With DFT (r2SCAN), we obtain for high-temperature clinoenstatite (MgSiO3) in C2/c (at 600 K) a lattice thermal conductivity of 4.5 W/(m K), an isotopically pure lattice thermal conductivity of 4.5 W/(m K), a lattice thermal conductivity in 100 nm grains of 3.8 W/(m K), a lattice thermal diffusivity of 1.3 mm²/s, an isochoric heat capacity of 3.34 MJ/(m³ K) and a heat capacity weighted anharmonic linewidth percent of frequency of 3.2.
Calculations on spinel Tm2CdS4 (at a temperature of 300 K) with DFT (r2SCAN) yield a lattice thermal conductivity of 6.9 W/(m K), an isotopically pure lattice thermal conductivity of 7.0 W/(m K), a lattice thermal conductivity in 100 nm grains of 2.8 W/(m K), a lattice thermal diffusivity of 4.4 mm²/s, an isochoric heat capacity of 1.57 MJ/(m³ K) and a heat capacity weighted anharmonic linewidth percent of frequency of 1.6.
With DFT (r2SCAN), we obtain for Al2Sn(BO3)2F2 in I41/amd (at a temperature of 300 K) a lattice thermal conductivity (a) of 3.7 W/(m K), a lattice thermal conductivity (b) of 3.7 W/(m K) and a lattice thermal conductivity (c) of 4.4 W/(m K).
With DFT (r2SCAN), we obtain for KNd2CuS4 in Cmcm (at a temperature of 600 K) a lattice thermal conductivity of 1.0 W/(m K), an isotopically pure lattice thermal conductivity of 1.0 W/(m K), a lattice thermal conductivity in 100 nm grains of 0.87 W/(m K), a lattice thermal diffusivity of 0.63 mm²/s, an isochoric heat capacity of 1.65 MJ/(m³ K) and a heat capacity weighted anharmonic linewidth percent of frequency of 7.4.
Calculations on BaCaO2 in Pnma (at 300 K) with DFT (r2SCAN) yield a lattice thermal conductivity of 3.7 W/(m K), an isotopically pure lattice thermal conductivity of 3.7 W/(m K), a lattice thermal conductivity in 100 nm grains of 2.7 W/(m K), a lattice thermal diffusivity of 1.8 mm²/s, an isochoric heat capacity of 2.08 MJ/(m³ K) and a heat capacity weighted anharmonic linewidth percent of frequency of 2.8.
With DFT (r2SCAN), we obtain for La3CuSnS7 in P63 (at a temperature of 300 K) a lattice thermal conductivity (a) of 1.8 W/(m K), a lattice thermal conductivity (b) of 1.8 W/(m K) and a lattice thermal conductivity (c) of 2.0 W/(m K).
With DFT (r2SCAN), we obtain for marcasite-type nickel diselenide in Pnnm (at a temperature of 600 K) a lattice thermal conductivity of 5.0 W/(m K), an isotopically pure lattice thermal conductivity of 5.2 W/(m K), a lattice thermal conductivity in 100 nm grains of 4.0 W/(m K), a lattice thermal diffusivity of 2.3 mm²/s, an isochoric heat capacity of 2.19 MJ/(m³ K) and a heat capacity weighted anharmonic linewidth percent of frequency of 2.2.
With DFT (r2SCAN), we obtain for CsBiO2 in C2/c (at a temperature of 300 K) a lattice thermal conductivity of 1.4 W/(m K), an isotopically pure lattice thermal conductivity of 1.4 W/(m K), a lattice thermal conductivity in 100 nm grains of 1.1 W/(m K), a lattice thermal diffusivity of 0.91 mm²/s, an isochoric heat capacity of 1.49 MJ/(m³ K) and a heat capacity weighted anharmonic linewidth percent of frequency of 4.8.
Calculations on Cu2B2SeS3 in C2 (at a temperature of 600 K) with DFT (r2SCAN) yield a lattice thermal conductivity (a) of 4.4 W/(m K), a lattice thermal conductivity (b) of 3.6 W/(m K) and a lattice thermal conductivity (c) of 4.3 W/(m K).
Calculations on Dy2OS2 in Pnma (at 600 K) with DFT (r2SCAN) yield a lattice thermal conductivity of 2.2 W/(m K), an isotopically pure lattice thermal conductivity of 2.2 W/(m K), a lattice thermal conductivity in 100 nm grains of 1.7 W/(m K), a lattice thermal diffusivity of 1.1 mm²/s, an isochoric heat capacity of 2.02 MJ/(m³ K) and a heat capacity weighted anharmonic linewidth percent of frequency of 3.4.
Calculations on Dy2Tc2O7 in Fd-3m (at a temperature of 300 K) with DFT (r2SCAN) yield a lattice thermal conductivity of 3.3 W/(m K), an isotopically pure lattice thermal conductivity of 3.3 W/(m K), a lattice thermal conductivity in 100 nm grains of 2.3 W/(m K), a lattice thermal diffusivity of 1.2 mm²/s, an isochoric heat capacity of 2.66 MJ/(m³ K) and a heat capacity weighted anharmonic linewidth percent of frequency of 3.8.
With DFT (r2SCAN), we obtain for SrPd3O6 in Cmmm (at 300 K) a lattice thermal conductivity (a) of 35 W/(m K), a lattice thermal conductivity (b) of 33 W/(m K) and a lattice thermal conductivity (c) of 37 W/(m K).
With DFT (r2SCAN), we obtain for CN in Pnnm (at 300 K) a lattice thermal conductivity of 480 W/(m K), an isotopically pure lattice thermal conductivity of 490 W/(m K), a lattice thermal conductivity in 100 nm grains of 130 W/(m K), a lattice thermal diffusivity of 220 mm²/s, an isochoric heat capacity of 2.18 MJ/(m³ K) and a heat capacity weighted anharmonic linewidth percent of frequency of 0.12.
Calculations on Ca3Zr2SnN6 in C2/m (at a temperature of 300 K) with DFT (r2SCAN) yield a lattice thermal conductivity of 8.1 W/(m K), an isotopically pure lattice thermal conductivity of 8.2 W/(m K), a lattice thermal conductivity in 100 nm grains of 5.1 W/(m K), a lattice thermal diffusivity of 3.2 mm²/s, an isochoric heat capacity of 2.51 MJ/(m³ K) and a heat capacity weighted anharmonic linewidth percent of frequency of 2.6.
With DFT (r2SCAN), we obtain for SrMg2O3 in Immm (at a temperature of 600 K) a lattice thermal conductivity of 5.5 W/(m K), an isotopically pure lattice thermal conductivity of 5.6 W/(m K), a lattice thermal conductivity in 100 nm grains of 4.3 W/(m K), a lattice thermal diffusivity of 1.7 mm²/s, an isochoric heat capacity of 3.18 MJ/(m³ K) and a heat capacity weighted anharmonic linewidth percent of frequency of 4.3.
Calculations on orthorhombic Y2TiO5 in Pnma (at 300 K) with DFT (r2SCAN) yield a lattice thermal conductivity (a) of 6.3 W/(m K), a lattice thermal conductivity (b) of 11 W/(m K) and a lattice thermal conductivity (c) of 6.7 W/(m K).
Calculations on orthorhombic calcium metagermanate perovskite (at a temperature of 300 K) with DFT (r2SCAN) yield a lattice thermal conductivity of 8.8 W/(m K), an isotopically pure lattice thermal conductivity of 8.9 W/(m K), a lattice thermal conductivity in 100 nm grains of 6.2 W/(m K), a lattice thermal diffusivity of 2.9 mm²/s, an isochoric heat capacity of 3.05 MJ/(m³ K) and a heat capacity weighted anharmonic linewidth percent of frequency of 2.1.
With r2SCAN+rVV10, we obtain for MgHgTe2 in P-4m2 (at a temperature of 300 K) a lattice thermal conductivity (a) of 1.3 W/(m K), a lattice thermal conductivity (b) of 1.3 W/(m K) and a lattice thermal conductivity (c) of 0.95 W/(m K).
Calculations on matlockite-type BaBrF in P4/nmm (at 300 K) with r2SCAN+rVV10 yield a lattice thermal conductivity (a) of 3.3 W/(m K), a lattice thermal conductivity (b) of 3.3 W/(m K) and a lattice thermal conductivity (c) of 2.3 W/(m K).
Calculations on Na5PaS5 in C2/m (at 300 K) with DFT (r2SCAN) yield a lattice thermal conductivity of 3.1 W/(m K), an isotopically pure lattice thermal conductivity of 3.1 W/(m K), a lattice thermal conductivity in 100 nm grains of 2.1 W/(m K), a lattice thermal diffusivity of 2.0 mm²/s, an isochoric heat capacity of 1.57 MJ/(m³ K) and a heat capacity weighted anharmonic linewidth percent of frequency of 2.7.
With r2SCAN+U+rVV10, we obtain for K2Mn3Cl8 in C2/m (at a temperature of 300 K) a lattice thermal conductivity of 1.3 W/(m K), an isotopically pure lattice thermal conductivity of 1.3 W/(m K), a lattice thermal conductivity in 100 nm grains of 1.0 W/(m K), a lattice thermal diffusivity of 0.86 mm²/s, an isochoric heat capacity of 1.47 MJ/(m³ K) and a heat capacity weighted anharmonic linewidth percent of frequency of 5.6.
With DFT (r2SCAN), we obtain for Ba3ZnTiWO9 in P63mc (at a temperature of 300 K) a lattice thermal conductivity of 2.3 W/(m K), an isotopically pure lattice thermal conductivity of 2.3 W/(m K), a lattice thermal conductivity in 100 nm grains of 2.0 W/(m K), a lattice thermal diffusivity of 0.96 mm²/s, an isochoric heat capacity of 2.42 MJ/(m³ K) and a heat capacity weighted anharmonic linewidth percent of frequency of 3.0.
With DFT (r2SCAN), we obtain for ScRuSbO6 in P42nm (at a temperature of 600 K) a lattice thermal conductivity (a) of 9.5 W/(m K), a lattice thermal conductivity (b) of 9.5 W/(m K) and a lattice thermal conductivity (c) of 12 W/(m K).
Calculations on ScTaO4 (scandium orthotantalate) in Pnc2 (at a temperature of 300 K) with DFT (r2SCAN) yield a lattice thermal conductivity (a) of 9.6 W/(m K), a lattice thermal conductivity (b) of 10 W/(m K) and a lattice thermal conductivity (c) of 8.5 W/(m K).